Simulation summary

Task: estimate the r²SCAN+rVV10 result for amorphous Hf50Mg50 oxide (remark: a learned potential made the glass).
Answer: density 6.98 g cm⁻³

Q: What does r2SCAN give for ScZrCN [R3m]?
A: The density is 5.45 g cm⁻³, the E$_{hull}$ (compound itself excluded from the hull) is 108 meV/atom, the E$_{coh}$ is 7.01 eV atom⁻¹ and the density of states at the Fermi level is 0.08 per eV per atom.

Task: estimate the r²SCAN+U+rVV10 result for brown phase BaNd$_{2}$CuO$_{5}$.
Answer: density 7.26 g cm⁻³ and E$_{hull}$ (compound itself excluded from the hull) -34 meV/atom

Task: estimate the r2SCAN result for Ni$_{2}$TiSi [No. 62].
Answer: density 6.47 g cm⁻³, E$_{hull}$ (compound itself excluded from the hull) 82 meV/atom, E$_{coh}$ 5.33 eV atom⁻¹ and density of states at the Fermi level 0.52 per eV per atom

Task: estimate the r2SCAN result for MoAu$_{3}$ [No. 139].
Answer: density 16.38 g cm⁻³, mean distance to the closest neighbouring atom 2.873 angstrom, cell length a 4.235 angstrom and mean bond length between the Au site and its 12 nearest neighbours 2.913 angstrom

Task: estimate the r²SCAN+rVV10 result for amorphous Zr48Al32Hf20 oxide (remark: a learned potential made the glass).
Answer: density 5.78 g cm⁻³

Task: estimate the r2SCAN result for Co$_{2}$Si$_{3}$P [No. 115].
Answer: density 5.21 g cm⁻³, E$_{hull}$ (compound itself excluded from the hull) 64 meV/atom, E$_{coh}$ 4.84 eV atom⁻¹ and density of states at the Fermi level 0.25 per eV per atom

Task: estimate the r²SCAN+rVV10 result for Li$_{2}$C$_{2}$O$_{4}$·8H$_{2}$O [No. 2].
Answer: density 1.78 g cm⁻³, E$_{hull}$ (compound itself excluded from the hull) 38 meV/atom and E$_{coh}$ 4.03 eV atom⁻¹

Q: What does r2SCAN give for Ba$_{2}$Ti$_{3}$O$_{8}$ [No. 12]?
A: The density is 4.83 g cm⁻³, the E$_{hull}$ (compound itself excluded from the hull) is 77 meV/atom and the E$_{coh}$ is 6.45 eV atom⁻¹.
As measured, Ba2Ti3O8 (phase not stated) has a density of 5.91 g/cm³.

Q: What does r2SCAN give for Ta$_{2}$Au$_{2}$C [No. 164]?
A: The density is 16.49 g cm⁻³, the E$_{coh}$ is 6.48 eV atom⁻¹ and the density of states at the Fermi level is 0.437 per eV per atom.

Q: What does r2SCAN give for Mo$_{2}$MnB$_{2}$ [No. 71]?
A: The density is 8.44 g cm⁻³.

Task: estimate the r2SCAN result for V$_{3}$In$_{2}$Sn$_{5}$ [No. 26].
Answer: density 7.29 g cm⁻³, E$_{hull}$ (compound itself excluded from the hull) 28 meV/atom, E$_{coh}$ 3.57 eV atom⁻¹ and density of states at the Fermi level 0.30 per eV per atom